Q: What does r2SCAN+rVV10 give for Rb2AgBr2Cl2 (Pmm2)?
A: The E_above_hull is 50 meV/atom, the cohesive energy (E_coh) is 2.91 eV/atom and the crystal density is 3.50 g/cm3.